Simulation summary

AM05 predicts that BaPb2O3 (space group C2/c) has an energy of formation of -1.6 eV per atom.
DFT-r2SCAN predicts that Mg₂Zr₂Zn (space group I4/mmm, no. 139) has a quadrupole coupling size (Zr) of 9.63 MHz, a highest NQR line (Zr) of 2.89 MHz, a field gradient Vzz (Zn) of -3.14 ×10²¹ V/m², a field gradient's asymmetry (Zn) of 0.00, a quadrupole coupling size (Zn) of 9.27 MHz and a highest NQR line (Zn) of 2.78 MHz.
DFT-r2SCAN predicts that KVMoO6 (space group Cc) has a net moment of 0.0 μB per atom.
DFT-HSE06 predicts that Ag₂ZnGeTe₄ (space group I4̄2m, no. 121) (remark: doubtful) has a computed band gap of 0.4 eV.
r²SCAN+rVV10 and r²SCAN gives ZrTiS6 (space group Pm) an elastic constant (C46) of 1.1 GPa.
r²SCAN+rVV10 and HSE06 gives Rb₂MnS₂ (space group Ibam, no. 72) an electronic permittivity of 3.55, an ionic permittivity of 3.23, a refractive index of 1.89, a birefringence of 0.150, a reflectance below the gap of 0.094 and an electronic polarisability of 15.8 Å³ per formula unit.
DFT-r2SCAN gives BaTm₂O₄ (space group Pnma, no. 62) (calculated at 600 K) a frequency below which heat is carried in 100 nm grains (50%) of 72 cm-1 and a frequency below which heat is carried in 100 nm grains (90%) of 147 cm-1.
DFT-r2SCAN predicts that YHfPd₆ (space group P4/mmm, no. 123) has a states at the Fermi level per eV per atom of its element (Y 4d) of 0.26, a states at the Fermi level per eV per atom of its element (Hf 5d) of 0.34 and a states at the Fermi level per eV per atom of its element (Pd 4d) of 0.041.
r²SCAN+rVV10 gives Rb₂Zn₃(SeO₃)₄ (space group P2₁/c, no. 14) an energy of formation of -1.4 eV per atom.
DFT-HSE06 gives a Ga–Sc defect pair (Ga_Hf–Sc_Hf) in ordered Hf₀.₅Zr₀.₅O₂ (space group Pc, no. 7) (ordered alloy structure) a binding energy (positive if they attract) (Fermi level at mid-gap) of -0.12 eV.
r²SCAN+SOC gives holes in the valence band of AgBiSnS₃ (space group P2₁/m, no. 11) (remark: The undoped crystal's own electrons and holes change the coefficient by 10 μV/K or more up to 10¹⁸ per cm³ at 900 K, and the second set's often at heavier doping and lower temperature too. Those values hang on the gap, and on giving electrons and holes the same relaxation time. r2SCAN usually makes a gap too narrow. HSE06 gives these bands a gap of 1.23 eV) a Seebeck coefficient at 900 K (doping 1e+18 per cm³) of 306 μV/K, a Seebeck coefficient at 900 K (doping 1e+19 per cm³) of 476 μV/K, a Seebeck coefficient at 900 K (doping 1e+20 per cm³) of 291 μV/K and a Seebeck coefficient at 900 K (doping 1e+21 per cm³) of 124 μV/K.
r²SCAN+D3(BJ) predicts that ordered In₀.₅Al₀.₅S (space group Ima2, no. 46) has a volume of 23 Å³ per atom.
r²SCAN and r²SCAN+rVV10 gives Cd4Te3Se (space group P-43m) (remark: signs depend on the cell's orientation) an electrons' part of the Pockels coefficient (r41) of 4.47 pm/V.
DFT-r2SCAN gives B19 MoRh (space group Pmma, no. 51) a mean Bader charge (Mo) of 0.67 e and a mean Bader charge (Rh) of -0.67 e.
WC predicts that CdMg₂Zn₂S₂Te₃ (space group Cm, no. 8) (remark: doubtful) has a hole mass (harmonic mean over directions) of 0.293 m_e.
DFT-r2SCAN predicts that Mo3PtCuN (space group P213) has an electrons per atom (filled shells, Mo 4d) of 5.0, a band centre from the Fermi level (filled shells, Mo 4d) of -3.17 eV, an electrons per atom (filled shells, Pt 5d) of 8.9, a band centre from the Fermi level (filled shells, Pt 5d) of -4.22 eV, an electrons per atom (filled shells, Cu 3d) of 9.6 and a band centre from the Fermi level (filled shells, Cu 3d) of -3.43 eV.
r²SCAN+rVV10 with HSE06 band edges gives Se vacancy in Ge2SeS (space group Pmc21) an emission width at 300 K (electron capture at charge +1) of 0.36 eV.
RPBE predicts that the (121) surface of CrNi4 (space group I4/m) has an adsorption energy of H by RPBE of -0.52 eV, an adsorption energy of OH by RPBE of -0.37 eV and an adsorption energy of H less that of OH by RPBE of -0.15 eV.
DFT-r2SCAN gives Cr₃Rh₃Ir₂ (space group Immm, no. 71) a unscreened plasma energy of free electrons of 4.66 eV, a least unscreened plasma energy over polarisations of 3.77 eV, a plasmonic quality −ε1/ε2 at 633 nm of 0.23, a sunlight absorbed by an opaque piece of 31 %, a daylight through a 10 nm film of 12 % and a width of hyperbolic range of 0.00 eV.
r²SCAN+rVV10 predicts that Ca5SnSe6 (space group C2/m) (at 300 K) has a lattice thermal conductivity (a) of 4.6 W/(m K), a lattice thermal conductivity (b) of 4.4 W/(m K) and a lattice thermal conductivity (c) of 4.6 W/(m K).
r²SCAN+U+rVV10 predicts that beta-TiBr₃ (space group P6₃/mcm, no. 193) has a net moment of 0.0 μB per atom.
DFT-r2SCAN gives Ti2Rh (space group I4/mmm) (-1% uniaxial strain along [001]) a volume of 15 Å³ per atom.
r²SCAN+U predicts that MoPO4 (space group Cmcm) has a rms displacement along one axis at 298 K (Mo) of 0.060 Å, a rms displacement along one axis at 298 K (P) of 0.061 Å and a rms displacement along one axis at 298 K (O) of 0.081 Å.
DFT-r2SCAN gives a Sc–Ti defect pair (Sc_Si–Ti_Si) in 4H-SiC a transition level above valence band (0/-1) of 0.18 eV.
r²SCAN+rVV10 gives PdZrSe₂ (space group P2₁/c, no. 14) a mean Bader charge (Pd) of -0.35 e, a mean Bader charge (Zr) of 1.89 e and a mean Bader charge (Se) of -0.77 e.
r²SCAN with HSE06 band edges gives substitutional Ga on the Ge site (Ga_Ge) in low-temperature Ru₂Ge₃ (Wyckoff 8d, x = 0.17, y = 0.07, z = 0.59) a transition level above valence band (0/-1) of 0.00 eV and a transition level below conduction band (0/-1) of 0.87 eV.
r²SCAN+rVV10 gives Ra₃SrTe₄ (space group Cmmm, no. 65) a field gradient Vzz (Sr) of 0.47 ×10²¹ V/m², a field gradient's asymmetry (Sr) of 0.24, a quadrupole coupling size (Sr) of 3.46 MHz and a highest NQR line (Sr) of 0.574 MHz.
DFT-PBEsol gives Sn₃Ge₄C (space group P3m1, no. 156) a volume of 24 Å³ per atom.
r²SCAN+rVV10 predicts that C₃₂H₁₆I₂N₈Sn (space group P1̄, no. 2) has a computed band gap of 1.2 eV.
PET-OMAD-S (machine-learned potential) gives ZrTi₂N₃ (space group I4/mmm, no. 139) (-2.25% [110] uniaxial strain) an energy relative to the unstrained cell of 9.131 meV/atom and a uniaxial stress, positive in tension of -13.26 GPa.
SevenNet-0+D3(BJ) (machine-learned potential) predicts that ordered Sc₂Se₁.₅Te₁.₅ (space group R3̄m, no. 166) ((0001) biaxial strain, ε = +1.5%) has an energy relative to the unstrained cell of 2.392 meV/atom and a mean in-plane stress, positive in tension of 0.991 GPa.
r²SCAN with HSE06 band edges predicts that Ni on Ga's site in hexagonal Ga2S3 (space group P61) (site 6a at 0.02 0.36 0.66) has an emission width at 300 K (electron capture at charge 0) of 0.38 eV.